Computed values

Ga4Rh2CoY (R-3m, rhombohedral) by DFT (r2SCAN) → Vzz(Y) 2.03 ×10²¹ V/m², (Vxx − Vyy)/Vzz at the Y site 0.06, Vzz(Co) -0.69 ×10²¹ V/m², (Vxx − Vyy)/Vzz at the Co site 0.73, magnitude of CQ(Co) 7.02 MHz, highest zero-field quadrupole resonance frequency of the Co nuclei 1.42 MHz
Y2Zr2O7 (Fd-3m) by DFT (r2SCAN) → Vzz(Y) -9.89 ×10²¹ V/m², (Vxx − Vyy)/Vzz at the Y site 0.00, Vzz(Zr) 17.0 ×10²¹ V/m², (Vxx − Vyy)/Vzz at the Zr site 0.00, magnitude of CQ(Zr) 72.5 MHz, highest zero-field quadrupole resonance frequency of the Zr nuclei 21.7 MHz
TaSnBa2O6 (I4/m, tetragonal) by DFT (r2SCAN) → Vzz(Ta) 1.12 ×10²¹ V/m², (Vxx − Vyy)/Vzz at the Ta site 0.00, magnitude of CQ(Ta) 85.8 MHz, highest zero-field quadrupole resonance frequency of the Ta nuclei 18.4 MHz
Rh3Zr3Hf2 (Immm, orthorhombic) by DFT (r2SCAN) → Vzz(Hf) 14.0 ×10²¹ V/m², (Vxx − Vyy)/Vzz at the Hf site 0.73, magnitude of CQ(Hf) 1139 MHz, highest zero-field quadrupole resonance frequency of the Hf nuclei 230 MHz